formula & space group & functional & vibrational entropy at 298 K by r2SCAN [J/(mol K)] & lowest phonon among the waves that double the cell (negative if imaginary) by r2SCAN [cm⁻¹] & highest phonon at Γ without the LO shift by r2SCAN [cm⁻¹] & mean phonon frequency by r2SCAN [cm⁻¹] & zero-point energy by r2SCAN [meV per atom] & most imaginary phonon (negative, or 0 if there is none) by r2SCAN [cm⁻¹] \\
\hline
Li8Ca3MgF16 & P4mm & r2SCAN, harmonic & 563 & 14 & 633 & 307 & 57.2 & 0 \\